{"compound": "tetragonal K2Sc2Bi2Se", "space_group": "I4/mmm", "method": "r²SCAN+rVV10", "calculated VBM–CBM gap [eV]": 0.00}
{"compound": "orthorhombic AgSn2Te3", "space_group": "Immm", "system": "uniaxial [010] strain of +3%, laterally clamped", "method": "HSE03", "calculated VBM–CBM gap [eV]": 0.00}
{"compound": "orthorhombic CaCdSn2O6", "space_group": "Imm2", "system": "in the CaMgSn2O6 lattice", "method": "HSE", "calculated VBM–CBM gap [eV]": 3.51}
{"compound": "orthorhombic Ta6MoRh", "space_group": "Cmmm", "system": "in the V6MoRh lattice", "method": "LDA (VWN)", "calculated VBM–CBM gap [eV]": 0.00}
{"compound": "cubic AgZnF3", "space_group": "Pm-3m", "method": "HSE", "calculated VBM–CBM gap [eV]": 3.81}
{"compound": "Zn4TeSe3", "space_group": "P-43m", "method": "GW (G0W0 from r²SCAN)", "calculated VBM–CBM gap [eV]": 2.43}
{"compound": "Au2InAl2", "space_group": "P63/mmc", "method": "r²SCAN", "calculated VBM–CBM gap [eV]": 0.00}
{"compound": "rhombohedral Ba2SrCo2O6", "space_group": "R-3m", "method": "HSE", "calculated VBM–CBM gap [eV]": 3.60}
{"compound": "triclinic C12H16Cl3Cu3N4", "space_group": "P-1", "method": "HSE", "calculated VBM–CBM gap [eV]": 2.52}
{"compound": "orthorhombic ZnSnAsP", "space_group": "I2_12_12_1", "method": "r²SCAN", "calculated VBM–CBM gap [eV]": 0.74}
{"compound": "trigonal NaZnAlF6", "space_group": "P-31c", "method": "HSE", "calculated VBM–CBM gap [eV]": 8.22}
{"compound": "trigonal Cd3Mg3S2Se4", "space_group": "P3m1", "system": "ε_[11-20] = -1%, uniaxial", "method": "CAM-B3LYP", "calculated VBM–CBM gap [eV]": 4.85}
{"compound": "rhombohedral Na3CuSe2", "space_group": "R-3c", "method": "HSE", "calculated VBM–CBM gap [eV]": 2.89}
{"compound": "monoclinic Zr4O5N2", "space_group": "C2/c", "method": "r²SCAN", "calculated VBM–CBM gap [eV]": 3.60}
{"compound": "monoclinic Na3La2HoSe6", "space_group": "C2/m", "method": "HSE", "remark": "4f levels left out", "calculated VBM–CBM gap [eV]": 2.79}
{"compound": "rhombohedral ordered Mg0.5Zn0.5Se", "space_group": "R3m", "method": "DFT-LDA", "calculated VBM–CBM gap [eV]": 1.58}
{"compound": "orthorhombic MgSi", "space_group": "Cmcm", "method": "r²SCAN", "calculated VBM–CBM gap [eV]": 0.00}
{"compound": "monoclinic CrFe5Ni6", "space_group": "C2/m", "method": "r²SCAN", "calculated VBM–CBM gap [eV]": 0.00}
{"compound": "monoclinic InAsS3", "space_group": "C2/m", "method": "TASK", "calculated VBM–CBM gap [eV]": 1.42}
{"compound": "Ba2MgTeO6", "space_group": "Fm-3m", "method": "HSE", "calculated VBM–CBM gap [eV]": 4.10}
{"compound": "orthorhombic NaGa(SeO3)2", "space_group": "Pnma", "method": "HSE", "calculated VBM–CBM gap [eV]": 5.05}
{"compound": "hexagonal TiBr2 (titanium(II) bromide)", "space_group": "P6_3mc", "method": "HSE", "calculated VBM–CBM gap [eV]": 2.59}
{"compound": "tetragonal Sc2Ni9Ga", "space_group": "P4/mmm", "system": "biaxial ε_∥ = -2.4%, (001) plane", "method": "HSE", "calculated VBM–CBM gap [eV]": 0.00}
{"compound": "rhombohedral AgInSe2 (AISe)", "space_group": "R-3m", "method": "HSE", "calculated VBM–CBM gap [eV]": 0.14, "measured": "AgInSe2 (I-42d): band gap = 1.18 eV"}
{"compound": "monoclinic AgCdBi", "space_group": "C2/m", "system": "in the AgZnBi lattice", "method": "HSE", "calculated VBM–CBM gap [eV]": 0.00}
{"compound": "tetragonal Cs2NpSe2Br2", "space_group": "I4/mmm", "method": "r²SCAN+rVV10", "calculated VBM–CBM gap [eV]": 0.63}
{"compound": "HfSnPtS6", "space_group": "P312", "method": "HSE", "calculated VBM–CBM gap [eV]": 2.18}
{"compound": "trigonal FrNaAg2Po2", "space_group": "P-3m1", "method": "HSE", "calculated VBM–CBM gap [eV]": 0.47}
{"compound": "NaLa2CuS4", "space_group": "Cmcm", "method": "HSE", "calculated VBM–CBM gap [eV]": 2.01}
{"compound": "orthorhombic Y2(CN2)NI", "space_group": "Cmmm", "method": "HSE", "calculated VBM–CBM gap [eV]": 2.76}
{"compound": "orthorhombic ordered In0.4Al0.4Ga0.2P0.8As0.2", "space_group": "Imm2", "method": "HSEsol", "calculated VBM–CBM gap [eV]": 1.96}
{"compound": "black phosphorus (P)", "method": "HSEsol", "remark": "doubtful", "calculated VBM–CBM gap [eV]": 0.28, "measured": "band gap = 0.3 eV (A17)"}